Calculated properties

At the DFT (r2SCAN) level, Lu2O2Se [P-3m1] shows a V<sub>zz</sub>(Lu) of 0.121 ×10²¹ V/m², a η<sub>Q</sub>(Lu) of 0.00, an abs(C<sub>Q</sub>) for Lu of 10.2 MHz, a frequency of the uppermost Lu NQR line of 2.19 MHz, a V<sub>zz</sub>(O) of -2.01 ×10²¹ V/m² and a η<sub>Q</sub>(O) of 0.00.
According to r²SCAN+rVV10, K2MgSnCl6 [P21/c] has a V<sub>zz</sub>(K) of -0.83 ×10²¹ V/m², a η<sub>Q</sub>(K) of 0.21, an abs(C<sub>Q</sub>) for K of 1.21 MHz, a frequency of the uppermost K NQR line of 0.612 MHz, a V<sub>zz</sub>(Mg) of 0.178 ×10²¹ V/m² and a η<sub>Q</sub>(Mg) of 0.90.
According to DFT (r2SCAN), BaRuIrP2 [I-4m2] has a V<sub>zz</sub>(Ba) of -10.2 ×10²¹ V/m², a η<sub>Q</sub>(Ba) of 0.00, an abs(C<sub>Q</sub>) for Ba of 58.2 MHz, a frequency of the uppermost Ba NQR line of 29.1 MHz and a η<sub>Q</sub>(Ru) of 0.00.
According to DFT (r2SCAN), Zn<sub>4</sub>InGaO<sub>7</sub> [#194] has a V<sub>zz</sub>(In) of 6.83 ×10²¹ V/m², a η<sub>Q</sub>(In) of 0.00, an abs(C<sub>Q</sub>) for In of 127 MHz, a frequency of the uppermost In NQR line of 21.2 MHz, a V<sub>zz</sub>(Ga) of -4.35 ×10²¹ V/m² and a η<sub>Q</sub>(Ga) of 0.00.